{"formula": "HfVS2Se2", "sg": "Cm", "xc": "r2SCAN+D3(BJ)-ATM", "remark": "another spin order may be lower", "net moment [μB/formula unit]": 1.08}
{"formula": "gillespite I (BaFeSi4O10)", "xc": "BLYP", "net moment per formula unit [μB]": 4.0}
{"formula": "MgRuO4", "sg": "I41/a", "xc": "r2SCAN meta-GGA", "remark": "another spin order may be lower", "total magnetic moment [μB/formula unit]": 1.92}
{"formula": "ScMo2N3", "sg": "Cmcm", "xc": "r2SCAN meta-GGA", "total magnetic moment per formula unit [μB]": 0.00}
{"formula": "Mn5CoGa2", "sg": "I-42d", "xc": "r2SCAN meta-GGA", "net magnetic moment [μB per formula unit]": 2.23}
{"formula": "CsCuO (cesium copper oxide)", "sg": "Cmcm", "xc": "r2SCAN+rVV10", "total magnetic moment per formula unit [μB]": 0.00}
{"formula": "KInGeTe4", "sg": "I-4", "xc": "r2SCAN meta-GGA", "net magnetic moment [μB per formula unit]": 0.00}
{"formula": "MnCoB2 (manganese cobalt boride)", "sg": "P2_1/m", "xc": "GGA-PBE", "remark": "other calculations of this phase find no net moment", "net magnetisation [μB per formula unit]": 1.95}
{"formula": "WAl4", "sg": "Cm", "xc": "PBE+D3", "total spin moment [μB per formula unit]": 0.00}
{"formula": "Co2NiMgN (cobalt nickel magnesium nitride)", "sg": "P4/mmm", "xc": "SCAN", "remark": "another spin order may be lower", "total magnetic moment per formula unit [μB]": 3.23}
{"formula": "FeRuIr4 intermetallic", "sg": "P2/m", "xc": "PBEsol+SOC", "remark": "another spin order may be lower", "total magnetic moment per formula unit [μB]": 1.84}
{"formula": "HfNbMn4 intermetallic", "sg": "P-3m1", "xc": "r2SCAN meta-GGA", "magnetic moment per formula unit [μB]": 0.00}
{"formula": "K3CrO8 (potassium chromium oxide)", "sg": "I-42m", "xc": "LDA+U", "net moment [μB/formula unit]": 1.00}
{"formula": "RhTaO4 (rhodium tantalum oxide)", "sg": "I4_1md", "xc": "r2SCAN+rVV10", "magnetic moment per formula unit [μB]": 0.00}
{"formula": "KAg2BaO4 (potassium silver barium oxide)", "sg": "P4/mmm", "xc": "r2SCAN meta-GGA", "magnetic moment [μB/formula unit]": 0.00}
{"formula": "Mn3Sb2S6", "sg": "C2", "xc": "r2SCAN+rVV10", "net magnetisation [μB per formula unit]": 0.00}
{"formula": "Lu2MgHfTe6 (lutetium magnesium hafnium telluride)", "sg": "P-31m", "xc": "r2SCAN+rVV10", "magnetic moment per formula unit [μB]": 0.00}
{"formula": "Ba2H3I", "sg": "P-3m1", "xc": "r2SCAN meta-GGA", "net magnetic moment [μB/formula unit]": 0.00}
{"formula": "VPO5", "sg": "Pmmn", "xc": "r2SCAN meta-GGA", "magnetic moment [μB/formula unit]": 0.00}
{"formula": "MnC4N6", "sg": "P4_2/mnm", "xc": "r2SCAN meta-GGA", "magnetic moment per formula unit [μB]": 0.00}
{"formula": "RbAsF6", "sg": "R-3m", "xc": "r2SCAN+rVV10", "total magnetic moment [μB/formula unit]": 0.00}
{"formula": "CsLi2AsS4", "sg": "I-42m", "xc": "r2SCAN meta-GGA", "total spin moment per formula unit [μB]": 0.00}
{"formula": "Fe2AlGaF10 (iron aluminum gallium fluoride)", "sg": "C2/m", "xc": "PBE+D2", "remark": "another spin order may be lower", "total magnetic moment per formula unit [μB]": 8.00}
{"formula": "CuPbF6 (copper lead fluoride)", "sg": "P-3", "xc": "HSE06 hybrid DFT", "remark": "doubtful", "net magnetic moment [μB per formula unit]": 0.33}